{"formula": "monoclinic B8Mn7V", "sg": "Cc", "case": "large pair separation", "xc": "DFT-PBEsol", "D(E) averaged from about 0.4 eV below to about 0.4 eV above EF [states/eV per atom]": 0.744, "spin polarization near EF [%]": 26.30, "total spin magnetic moment of the cell [Bohr magnetons]": 17.93, "highest spin moment of any atom [Bohr magnetons]": 1.440, "E(pair) − E(isolated defects) [eV]": 0.052}